PBEsol gives monoclinic Ag$_2$CO$_3$ a unit cell volume (Z = 2) of 148.2 Å³.
HSEsol gives MoRuRhPt [No. 47] a cell volume V of 55.35 Å³ and a number of atoms in the cell of 4.
r2SCAN+rVV10 gives RbMg$_2$Cd$_2$Sb$_3$ [No. 47] a cell volume of 245.3 Å³ and a number of formula units Z of 1.
MACE-MPA-0 (machine-learned potential) predicts that ZnGa$_4$As$_4$S [No. 160] has a cell volume (hexagonal axes) of 691.9 Å³ and a number of atoms in the cell of 30.
PET-MAD-S 1.6 (machine-learned potential) predicts that VWB$_4$ [No. 47] has a unit cell volume (Z = 1) of 49.32 Å³ and a volume per atom of 8.220 Å³.
r2SCAN predicts that V$_2$Ru [No. 164] has a conventional cell volume (Z = 2) of 79.13 Å³.
PBEsol predicts that half-Heusler LuNiBi [No. 216] has a unit-cell volume of 250.6 Å³ and a number of atoms in the cell of 12.
PET-OMAD-S (machine-learned potential) predicts that VTi$_3$C$_3$N [No. 160] has a volume of the unit cell (hexagonal axes) of 225.9 Å³ and a number of atoms in the cell of 24.
r2SCAN gives tetragonal perovskite SrNbO$_3$ [No. 140] a cell volume of 262.0 Å³ and a number of atoms in the cell of 20.
HSE06 gives MgZrSc$_5$Sn [No. 38] a volume of the conventional unit cell (16 atoms) of 373.8 Å³.
HISS gives Hg2Cd2S3Te [R3m] a unit-cell volume (hexagonal axes) of 657.0 Å³, a number of formula units Z of 3 and a volume per atom of 27.37 Å³.
PBEsol gives YFe$_2$O$_6$ [No. 162] a unit cell volume of 98.23 Å³ and a number of formula units Z of 1.